Fe1 O12 P4 in P-1 by r2SCAN+U -> distance to the convex hull 87 meV/atom, theoretical density 2.64 g cm⁻³